Calculated properties

| formula | symmetry | theory | result |
|---|---|---|---|
| Ta6CrAl | Pm-3 | r2SCAN | volume of the unit cell (8 atoms) 137.4 Å³; volume per atom 17.17 Å³ |
| SrZnTi2N4 | P2_13 | r2SCAN | unit cell volume (32 atoms) 454.7 Å³ |
| MnCoRu14 | P4/mmm | r2SCAN | unit cell volume (16 atoms) 214.1 Å³ |
| Cs4SnPI3 | P-6m2 | PBE | conventional cell volume (9 atoms) 526.3 Å³ |
| Ge3Re4Se6 | Imm2 | r2SCAN+rVV10 | volume of the unit cell (Z = 2) 507.5 Å³ |
| MgLi2TiS4 | I-42m | HSE06 | volume of the conventional unit cell (Z = 2) 339.6 Å³ |
| VWC2 | P3m1 | r2SCAN | unit cell volume 116.3 Å³; number of atoms in the cell 12 |
| KFeSi2O6 | P1 | r2SCAN+U | cell volume 307.8 Å³; number of atoms in the cell 20 |
| Sr4Au4As3P | Imm2 | MACE-MPA-0 (machine-learned potential) | unit cell volume (24 atoms) 635.8 Å³ |
| Bi2SSe2 | Pnma | SevenNet-l3i5 (machine-learned potential) | conventional cell volume 567.7 Å³; number of atoms in the cell 20 |
| VPdS2 | P-6m2 | LDA | unit cell volume (Z = 1) 59.25 Å³ |
| CaMgLi | I4mm | PBEsol | volume of the unit cell (Z = 2) 160.4 Å³; volume per atom 26.74 Å³ |
| PtCd | P4/mmm | r2SCAN | unit cell volume 34.04 Å³; number of formula units Z 1 |
| TiSe2 | P21/c | optB88-vdW | cell volume 256.4 Å³; number of formula units Z 4 |
| pyrite-type silicon diarsenide | Pa-3 | PET-OMAD-S (machine-learned potential) | unit cell volume (Z = 4) 219.2 Å³ |
| Mo2SiO5 | R-3 | r2SCAN | cell volume V (hexagonal axes) 1137 Å³; number of formula units Z 12 |
| La3YN | Pm-3m | r2SCAN | cell volume (Z = 1) 143.9 Å³ |
| Ir2RhZn | I-4m2 | PBEsol | volume of the conventional unit cell (Z = 2) 109.2 Å³ |
| MnOs6Ga6 | Immm | r2SCAN | volume of the unit cell (Z = 2) 409.6 Å³ |
| Au5In | R32 | rMS-RPBEl | cell volume V (hexagonal axes) 319.3 Å³; number of atoms in the cell 18 |
| MgS | Pmmn | PET-OMat-S (machine-learned potential) | volume of the conventional unit cell 299.2 Å³; number of atoms in the cell 12 |
| Rb2NaCdF6 | Fm-3m | r2SCAN | unit-cell volume 657.6 Å³; number of formula units Z 4 |
| Ag3RuF7 | Cm | PBEsol | volume of the unit cell (Z = 2) 314.3 Å³ |
| HfPtO4 | I4_1md | rev-vdW-DF2 | volume of the unit cell (24 atoms) 285.3 Å³ |